First-principles data

crystal	symmetry	theory	result
La₂Ir₂Zn	#15	r²SCAN	cell volume (Z = 4) 444.0 Å³
rock-salt ZrN	Fm-3m	MS2	cell volume (8 atoms) 95.27 Å³
BiCrSb14Te24	Cm	r2SCAN+rVV10	volume of the unit cell (80 atoms) 2608 Å³; volume per atom 32.60 Å³
SnIr2O7	P21/c	r2SCAN+rVV10	conventional cell volume 441.6 Å³; number of atoms in the cell 40; volume per atom 11.04 Å³
α-Sr₂VO₄	#139	GGA-PBE	cell volume V 186.7 Å³; number of formula units Z 2
Ra₂DyNbO₆	#225	r²SCAN	volume of the unit cell 623.6 Å³; number of formula units Z 4
FeCoPt2	P4/mmm	EAM (force field)	cell volume V (4 atoms) 51.38 Å³
kesterite-type copper zinc tin sulfide	-	r2SCAN+D4	unit-cell volume (16 atoms) 313.3 Å³
PtV₂Te₆	#12	rVV10	unit cell volume (Z = 2) 485.5 Å³; volume per atom 26.97 Å³
WMoRuPt	Pmmm	HSE	cell volume 58.67 Å³; number of atoms in the cell 4
NpHf₂Se₆	#12	r2SCAN+rVV10	unit cell volume (18 atoms) 493.0 Å³; volume per atom 27.39 Å³
SnGeTe₃	#162	optB88-vdW	cell volume 333.5 Å³; number of formula units Z 2
CaInPd2	P4/mmm	mBEEF	volume of the unit cell (Z = 1) 76.48 Å³
Pd₃AgGe	#129	r²SCAN	unit cell volume (Z = 2) 162.5 Å³; volume per atom 16.25 Å³
Lu2Zn17	R-3m	r²SCAN	unit cell volume (hexagonal axes) 863.5 Å³; number of atoms in the cell 57; volume per atom 15.15 Å³
MgPb₂SnSe₂S₂	#10	LC-ωPBE	unit cell volume 199.9 Å³; number of formula units Z 1
PdIrSi	#38	PET-OMat-S (machine-learned potential)	volume of the conventional unit cell (Z = 6) 260.5 Å³; volume per atom 14.47 Å³
zinc-blende beryllium selenide	-	GGA-PBE	unit cell volume 139.4 Å³; number of atoms in the cell 8
rock-salt lithium bromide	#225	GGA-PBE	cell volume V 166.9 Å³; number of formula units Z 4; volume per atom 20.86 Å³
CrB-type SrSi	Cmcm	PW91	unit cell volume (Z = 4) 221.4 Å³
Y3Au2Cu3	P-62m	r²SCAN	unit cell volume (Z = 1) 163.8 Å³; volume per atom 20.47 Å³
NaCrSe₂	#166	GGA-PBEsol	cell volume (hexagonal axes, Z = 3) 242.5 Å³; volume per atom 20.21 Å³
FeOCl-type titanium nitride bromide	-	r2SCAN+rVV10	unit cell volume 109.4 Å³; number of atoms in the cell 6
Ti₅In₁₁	#99	OFR2	unit cell volume (16 atoms) 320.9 Å³